Within DFT-LDA, the TlHClBr(010) surface (Cm) (slab thickness = 15.0 Å) is found to have a surface ionisation energy of 6.3 eV.
The (100) surface of SrCu2SiS4 (I-42m) (15.3 Å film) was studied in DFT-LDA, where its surface ionisation energy equals 4.9 eV.
The (001) face of CsNH2SO3 (caesium sulfamate) (P21/c) (terminated by half a plane of H over HO, from the bulk band edges) was studied in r2SCAN meta-GGA, where its surface ionisation energy equals 6.2 eV.
Within r2SCAN+rVV10, the Ba4Ga4SnSe12(001) surface (P-421c) (terminated by 2 Se over 2 Se, from the bulk band edges) is found to have a surface ionisation energy of 6.0 eV.